First-principles data

compound  space group  functional  result
Hg3CdH4  Immm, #71  r²SCAN+rVV10  Hg 5d PDOS at EF (states/eV/Hg atom) 0.004; Cd 4d PDOS at EF (states/eV/Cd atom) 0.003; H 1s PDOS at EF (states/eV/H atom) 0.001
L12 NbCo3  Pm-3m, #221  r2SCAN  Nb 4d PDOS at EF (states/eV/Nb atom) 0.13; Co 3d PDOS at EF (states/eV/Co atom) 0.78
W3Rh5  Amm2, #38  r2SCAN  W 5d PDOS at EF (states/eV/W atom) 0.78; Rh 4d PDOS at EF (states/eV/Rh atom) 0.69
Hf3CrPt12  P4/mmm  r2SCAN  Hf 5d PDOS at EF (states/eV/Hf atom) 0.14; Cr 3d PDOS at EF (states/eV/Cr atom) 1.49; Pt 5d PDOS at EF (states/eV/Pt atom) 0.50